Q: What does CHGNet 0.3.0 (machine-learned potential) give for rock-salt caesium chloride (#225)?
A: The volume of the conventional unit cell (8 atoms) is 360.8 Å³ and the volume per atom is 45.11 Å³.

Task: estimate the GFN1-xTB (tight binding) result for ordered Ga0.375Al0.625As (#156).
Answer: volume of the conventional unit cell 360.1 Å³ and number of atoms in the cell 16

Q: What does DFT-r2SCAN give for GaSn4Bi (#164)?
A: The volume of the conventional unit cell is 413.4 Å³, the number of atoms in the cell is 12 and the volume per atom is 34.45 Å³.

Task: estimate the rMS-RPBEl result for Mo2CSi (#25).
Answer: volume of the conventional unit cell (Z = 1) 51.39 Å³

Q: What does DFT-HSE06 give for SrPdNi (Imma)?
A: The volume of the conventional unit cell is 223.3 Å³ and the number of formula units Z is 4.

Q: What does CAM-B3LYP+SOC give for YCuS2 (P-421m)?
A: The volume of the conventional unit cell is 168.2 Å³ and the number of formula units Z is 2.

Task: estimate the r2SCAN+D3(BJ) result for Lu4N2Te2Se (C2/m).
Answer: volume of the conventional unit cell (Z = 2) 413.6 Å³

Task: estimate the DFT-r2SCAN result for Cu2WO4 (#42).
Answer: volume of the conventional unit cell 369.0 Å³ and number of atoms in the cell 28

Task: estimate the DFT-r2SCAN result for CuSnBi (#216).
Answer: volume of the conventional unit cell 291.6 Å³ and number of atoms in the cell 12

Task: estimate the r2SCAN+rVV10 result for Sr2CaBr6 (#58).
Answer: volume of the conventional unit cell (18 atoms) 636.8 Å³

Task: estimate the DFT-r2SCAN result for TlMgSbBr6 (#162).
Answer: volume of the conventional unit cell (18 atoms) 641.6 Å³

Q: What does PET-OMAD-S (machine-learned potential) give for SnHfSi2O8 (Imm2)?
A: The volume of the conventional unit cell is 241.8 Å³ and the number of atoms in the cell is 24.

Q: What does r2SCAN+rVV10 give for V2MoO8 (#35)?
A: The volume of the conventional unit cell (22 atoms) is 283.1 Å³.

Q: What does SevenNet-0+D3(BJ) (machine-learned potential) give for CsKCl2 (R-3m)?
A: The volume of the conventional unit cell (hexagonal axes) is 435.5 Å³ and the number of atoms in the cell is 12.

Task: estimate the DFT-PBEsol result for HfNb2Zr3GeSi2 (Amm2).
Answer: volume of the conventional unit cell (Z = 2) 328.4 Å³

Task: estimate the DFT-r2SCAN result for LiPaVO5 (#15).
Answer: volume of the conventional unit cell (32 atoms) 483.2 Å³